DFT results

Within HSE06, Cu2AlBSe4 (I-4) is found to have a net magnetic moment of 0.00 μB/formula unit.
InSbO3 (C2/c) was studied in r2SCAN+rVV10, where its net magnetic moment equals 0.00 μB/formula unit.
rutile FeF2 (P42/mnm, No. 136) was studied in r2SCAN+U (remark: in its own antiferromagnetic order), where its magnetic moment per formula unit equals 0.00 μB.
IrFeTiHf (F-43m, No. 216) was studied in GGA-PBEsol, where its magnetic moment equals 0.89 μB per formula unit.
Within r²SCAN, SnTaRh2 (I4/mmm, No. 139) (remark: the magnetic order is undecided) is found to have a net moment per formula unit of 0.46 μB.
Within r²SCAN, LuScIn (P63/mmc) is found to have a total magnetic moment of 0.77 μB per formula unit.
Within r2SCAN+U, Ge2VO6 (C2/c, No. 15) is found to have a magnetic moment of 1.00 μB per formula unit.
ThLa2Si6CN10 (Cmm2, No. 35) was studied in r²SCAN, where its total moment μ_tot equals 0.00 μB per formula unit.
Co2RuMnGe2 (P-3m1, No. 164) was studied in GGA-PBE (remark: another spin order may be lower), where its total spin moment equals 5.06 μB per formula unit.
LaYFe2O6 (P4/mmm) was studied in RPBE (remark: another spin order may be lower), where its magnetic moment equals 5.98 μB per formula unit.
Pd6Ni2Te (I4/mmm, No. 139) was studied in r²SCAN (remark: the magnetic order is undecided), where its total spin moment per formula unit equals 2.89 μB.
Ir4RbP3 (P4/mmm, No. 123) was studied in r²SCAN, where its net magnetic moment equals 0.00 μB per formula unit.
NbTiY (Pm, No. 6) was studied in r²SCAN, where its net magnetisation per formula unit equals 0.00 μB.
Within r²SCAN, Pd8C (Fm-3m, No. 225) is found to have a net magnetic moment of 0.00 μB/formula unit.
VZrSe3Te (P3m1, No. 156) was studied in HSE06 (remark: another spin order may be lower), where its magnetic moment equals 1.44 μB per formula unit.
Ca9Ge2S8 (P2, No. 3) was studied in r²SCAN, where its total magnetic moment per formula unit equals 0.00 μB.
BeB2O3F2 (R3, No. 146) was studied in GGA-PBE, where its total spin moment equals 0.00 μB/formula unit.
BiBa2Te (Cmcm, No. 63) was studied in r2SCAN+rVV10, where its magnetic moment per formula unit equals 0.00 μB.
Within HLE17, V2NbHfN4 (P4/mmm, No. 123) (remark: another spin order may be lower) is found to have a total spin moment of 4.77 μB/formula unit.
In12GeSi12Se35 (Cm, No. 8) was studied in r2SCAN+rVV10, where its total magnetic moment equals 0.00 μB/formula unit.
HfSc3N4 (Cmmm, No. 65) was studied in r²SCAN, where its magnetic moment equals 0.00 μB/formula unit.
FeCo3PdNi3 (P-4m2) was studied in PW91 (remark: another spin order may be lower), where its net magnetic moment equals 9.69 μB/formula unit.
Within r2SCAN+rVV10, Cu2Pd2H (P4/mmm, No. 123) is found to have a net moment of 0.00 μB/formula unit.
spinel CdFe2O4 (Fd-3m) was studied in revTPSS (remark: in its own antiferromagnetic order), where its magnetic moment per formula unit equals 0.00 μB.
Within r²SCAN, Pd2Mn4Ba3As6 (I4/mmm, No. 139) is found to have a magnetic moment of 0.00 μB/formula unit.
Within AM05, Ir2EuSi2 (I4/mmm, No. 139) is found to have a total magnetic moment of 6.7 μB per formula unit.
Within vdW-DF-cx, Sm(OH)F2·H2O (Cm, No. 8) (remark: 4f moments left out) is found to have a magnetic moment of 0.00 μB per formula unit.
MnNiF6 (R-3, No. 148) was studied in r2SCAN+U+rVV10, where its net magnetic moment equals 5.00 μB per formula unit.
Within RPBE, Mn2LaSi2 (I4/mmm, No. 139) (remark: other calculations of this phase find no net moment) is found to have a magnetic moment per formula unit of 3.80 μB.
MoHgO4 (C2/c, No. 15) was studied in r2SCAN+U, where its net magnetic moment equals 0.00 μB/formula unit.
ZrCoSn (P-62m) was studied in r²SCAN, where its total spin moment equals 0.00 μB/formula unit.
Mg(ClO2)2·6H2O (P42/nmc, No. 137) was studied in r2SCAN+rVV10, where its magnetic moment per formula unit equals 0.00 μB.